Calculated properties

## Al3B2P3O12(PO4)2 (I-4)
DFT-r2SCAN results
heat of formation: -2.68 eV/atom

## CaCuSe₂ (P4/mmm)
DFT-r2SCAN results
heat of formation: -1.05 eV/atom

## rock salt CuBr
HSEsol results
heat of formation: -0.34 eV/atom
measured: CuBr (F-43m): formation enthalpy = -104.6 kJ/mol (298 K)

## Cs₂NaFeCl₆ (R3m)
r2SCAN+U+rVV10 results
heat of formation: -1.77 eV/atom

## CdBe₄Te₅ (I4̄)
DFT-r2SCAN results
heat of formation: -0.46 eV/atom

## CdF₂ (P3̄m1)
PBE+D3(BJ) results
heat of formation: -2.14 eV/atom
measured: CdF2 (C1 (fluorite), Fm-3m): formation enthalpy = -700.4 kJ/mol (298.15 K)

## TiMo (I4/mmm)
BEEF-vdW results
heat of formation: -0.06 eV/atom

## Cd₂B₅O₉I·H₂O (P1)
DFT-r2SCAN results
heat of formation: -2.02 eV/atom

## LaCoSi (P4/nmm)
DFT-r2SCAN results
heat of formation: -0.64 eV/atom

## FeOsP₈ (C2)
DFT-r2SCAN results
heat of formation: -0.36 eV/atom

## HoTa₃WC₅ (P6₃mc)
DFT-PBE results
heat of formation: -0.41 eV/atom

## half-Heusler TiPtGe (F-43m)
DFT-r2SCAN results
heat of formation: -0.97 eV/atom

## Ba2SrAl3Ge3H3 (R3)
SCAN results
remark: doubtful: it includes the strain energy of another functional's geometry
heat of formation: -0.61 eV/atom

## Ba₃Fe₂TiO₉ (P3m1)
DFT-r2SCAN results
heat of formation: -2.59 eV/atom

## YGaN₂ (P3m1)
rSCAN results
remark: doubtful: it includes the strain energy of another functional's geometry
heat of formation: -0.99 eV/atom

## Sc₂NiSi (Pmn2₁)
DFT-PBE results
heat of formation: -0.68 eV/atom

## Y2PtI2 (P-3m1)
r2SCAN+rVV10 results
heat of formation: -1.42 eV/atom

## CdInCl₃ (Pnma)
r2SCAN+rVV10 results
heat of formation: -1.27 eV/atom

## Na₂TiWO₄ (Pmma)
DFT-r2SCAN results
heat of formation: -2.33 eV/atom

## NaIn(SeO3)2 (Pnma)
DFT-r2SCAN results
heat of formation: -1.35 eV/atom

## Bi2AlS2Br5 (P-1)
r2SCAN+D4 results
heat of formation: -0.87 eV/atom

## GeB₄O₇ (Pmn2₁)
DFT-r2SCAN results
heat of formation: -2.31 eV/atom

## Li2MgNi2O5 (Cm)
DFT-r2SCAN results
heat of formation: -1.81 eV/atom

## Cr₃Mo (Fm3̄m)
DFT-PBEsol results
heat of formation: 0.06 eV/atom